Calculated properties

When NiCd [Pnma] is calculated with PBEsol, the density of states within about 0.2 eV of the Fermi level is 0.622 states/eV per atom.
When a (100) slab of Ti3Ga [Pmmn] (9.2 Å thick) is calculated with WC, the density of states within about 0.2 eV of the Fermi level is 1.229 states/eV per atom.
When alpha-TiAu (under biaxial strain of +1% in the (001) plane) is calculated with rSCAN, the density of states within about 0.2 eV of the Fermi level is 0.510 states/eV per atom, the mean Fermi velocity is 4.091 10⁵ m/s, the energy relative to the unstrained cell is 1.773 meV/atom and the mean in-plane stress, positive in tension is 1.806 GPa.
When a (11-20) slab of Pt3Cu4Al [R3m] (6.8 Å thick) is calculated with PBEsol, the density of states within about 0.2 eV of the Fermi level is 0.710 states/eV per atom.
When 1T-zirconium ditelluride (+2% axial strain along [11-20] at fixed cross-section) is calculated with r2SCAN, the density of states within about 0.2 eV of the Fermi level is 0.203 states/eV per atom and the mean Fermi velocity is 3.586 10⁵ m/s.
We ran HSE06 on Zr2AgAl [Pmm2] (on the lattice of Zr2AgIn) and found that its density of states within about 0.2 eV of the Fermi level is 0.507 states/eV per atom and its mean Fermi velocity is 4.494 10⁵ m/s.
We ran LDA on a (11-20) slab of NiSnBi [R-3m] (4.2 Å thick) (remark: doubtful) and found that its density of states within about 0.2 eV of the Fermi level is 0.408 states/eV per atom.
When CaNi2AlIn [I-4m2] is calculated with HSE06, the density of states within about 0.2 eV of the Fermi level is 0.419 states/eV per atom.
We ran PBEsol on a (100) slab of HfGeS [P4/nmm] (3.6 Å thick) and found that its density of states within about 0.2 eV of the Fermi level is 0.532 states/eV per atom.
We ran HSE06 on ScPt2Sn [Cmcm] (remark: doubtful) and found that its density of states within about 0.2 eV of the Fermi level is 0.246 states/eV per atom.
When Pd4NiCuSn2 [Pmmm] is calculated with LDA, the density of states within about 0.2 eV of the Fermi level is 0.403 states/eV per atom.
When Pt3GeSi2 [Cm] is calculated with HSE06, the density of states within about 0.2 eV of the Fermi level is 0.323 states/eV per atom.
We ran MGGAC on Sc3S4 [C2/m] and found that its density of states within about 0.2 eV of the Fermi level is 0.295 states/eV per atom.
When Sn2GePb5 [Pm] (+4.5% equibiaxial strain in (001), other strain components zero) is calculated with PBEsol, the density of states within about 0.2 eV of the Fermi level is 0.285 states/eV per atom, the energy relative to the unstrained cell is 33.40 meV/atom and the mean in-plane stress, positive in tension is 2.860 GPa.
When YCuAlGa [Cmc21] is calculated with MS-B86bl, the density of states within about 0.2 eV of the Fermi level is 0.418 states/eV per atom.
When SrMoF6 [Fm-3m] is calculated with r²SCAN+SOC, the density of states within about 0.2 eV of the Fermi level is 0.926 states/eV per atom, the largest spin moment on one atom is 1.734 μB and the largest orbital moment on one atom, in size is 0.313 μB.